First-principles data

KSbS2 (P-3m1, trigonal); DFT (PBEsol) (remark: doubtful); mean electronic relative permittivity: 8.826; long-wavelength refractive index (mean over directions): 2.971
RbScGaF7 (rubidium scandium gallium fluoride) (Amm2, orthorhombic); DFT (PBEsol); mean electronic relative permittivity: 2.483; long-wavelength refractive index (mean over directions): 1.576
LiAgGa2Se4 (lithium silver gallium selenide) (I-4, tetragonal); r2SCAN meta-GGA; mean electronic relative permittivity: 6.343; long-wavelength refractive index (mean over directions): 2.519
Cd2SnSiP4 (I-4), +2.4% biaxial strain in the (110) plane, other dimensions held; DFT (PBEsol) (remark: doubtful); mean electronic relative permittivity: 12.45; long-wavelength refractive index (mean over directions): 3.529